patronite VS4 (C2/c) by r2SCAN+rVV10 => cell volume 840.8 Å³, number of atoms in the cell 40
Bi2Sb3As3O12 (Pc) by DFT-r2SCAN => unit cell volume 673.2 Å³, number of formula units Z 2
Cu1 Fe2 Si1 (Fm-3m) by DFT-PBEsol => unit cell volume (Z = 4) 170.7 Å³
Cl2 H4 Y3 (P-3m1) by r2SCAN+rVV10 => cell volume 145.1 Å³, number of formula units Z 1
Sc3Cu11 (Immm) by DFT-r2SCAN => volume of the conventional unit cell (28 atoms) 395.9 Å³, volume per atom 14.14 Å³
Cu2 Sb2 Sr1 (P4/nmm) by DFT-r2SCAN => unit cell volume (10 atoms) 224.3 Å³, volume per atom 22.43 Å³
Ge2 Ni2 Sc1 (I4/mmm) by optB88-vdW => volume of the unit cell 154.0 Å³, number of atoms in the cell 10
CsLaS2 (P63/mmc) by DFT-PBEsol => cell volume 251.2 Å³, number of formula units Z 2
Pd1 Pt1 Zn2 (Pmmm) by PET-MAD-S 1.6 (machine-learned potential) => cell volume (4 atoms) 56.18 Å³
AgInSe2 (silver indium selenide) (R3m) by MACE-MPA-0 (machine-learned potential) => volume of the unit cell (hexagonal axes, Z = 3) 350.2 Å³
Au7 Ru1 (Fm-3m) by DFT-PBEsol => conventional cell volume (Z = 4) 528.2 Å³, volume per atom 16.50 Å³
Li3 Mo1 O8 P2 (C2/m) by r2SCAN+U => conventional cell volume (28 atoms) 282.0 Å³